DFT results

r²SCAN shifted to the HSE06 gap gives Li8P2Se (Immm, #71) a refractive index at 589 nm (along a) of 2.57, a refractive index at 589 nm (along b) of 2.68 and a refractive index at 589 nm (along c) of 2.62.